Crystal & Symmetry & Theory & Peak figure of merit with holes at 600 K for the lattice scaled from 300 K \\
\hline
KCuSe & #194 & derived from AMSET without the carriers' screening of phonons (r2SCAN's bands fitted to HSE06's, with spin-orbit coupling), and from the phonons' Boltzmann equation (r2SCAN+rVV10) & 0.405 \\